First-principles data

formula & space group & functional & Fermi-level density of states g(E$_{F}$) in the presence of SOC [per eV per atom] \\
\hline
AuAg$_{2}$Ca$_{2}$ & #12 & DFT-r2SCAN & 0.39 \\